DFT results

With r2SCAN meta-GGA, we obtain for KCr3Se2S3 [C2/m] a heat of formation of -1.1 eV atom⁻¹.
With at 0 K, r²SCAN, we obtain for CdZn3Ti2O8 [C2] a largest linear electro-optic coefficient at constant strain of 13.55 pm/V, a maximum clamped electro-optic figure of merit n³r of 140.7 pm/V and a maximum clamped n³r/ε (ε along the applied field) of 5.77 pm/V.